formula	symmetry	functional	remark	total spin moment [μB/formula unit]
MnPd6In	I4mm	DFT-r2SCAN	-	0.00
PSeCl	P21/c	HSE06+D3	-	0.00
MnCl2	P4_2/mnm	r2SCAN+U+rVV10	-	0.00
PtPd2Ni	Pmm2	r2SCAN+rVV10	another spin order may be lower	1.99
CaMoO3	P-1	r2SCAN+U	-	0.00
Nb3VO8	Immm	HSEsol	another spin order may be lower	3.99
fcc FeH	-	DFT-r2SCAN	-	2.55
Fe4Ni3Pd	Pmma	DFT-r2SCAN	-	14.1
L12 Fe3Pt	Pm-3m	DFT-PBE	-	8.5
Zn2AlCr3Se8	R-3m	DFT-r2SCAN	-	0.00
Sr2Ni3F10	C2/m	PBE+U	-	0.00
Fe3TiN4	R-3m	OFR2	-	0.00
Cs3TlCl6	R-3c	r2SCAN+rVV10	-	0.00
NiAl2O4	P4122	r2SCAN+U	-	0.00
ilmenite NiTiO3	-	LDA+U	not the ground state	2.00
Zr35Ti36CoAl36	R-3m	DFT-r2SCAN	the magnetic order is undecided	2.31